DFT results

Crystal	Space group	Theory	Result
MnVTe₄	P2/m, #10	r2SCAN+rVV10	manganese site moment 3.56 μB; vanadium site moment 1.74 μB
Eu₂TcH₆	Fm3̄m, #225	r²SCAN	europium site moment 6.52 μB; technetium site moment -0.21 μB
FeAuTe₄	C2/m, #12	r2SCAN+rVV10	iron site moment 2.84 μB
W₂CrRh₉	P4/mmm, #123	r²SCAN	tungsten site moment 0.07 μB; chromium site moment 3.00 μB